## Pt4PbSb7 in R3, rhombohedral
linear response in r2SCAN results
electron-phonon coupling λ in r2SCAN: 0.33

## LiRh3H8 in Pm-3m, cubic
linear response in r2SCAN results
electron-phonon coupling λ in r2SCAN: 1.24

## CaGa in Cmcm, orthorhombic
linear response in r2SCAN results
electron-phonon coupling λ in r2SCAN: 0.56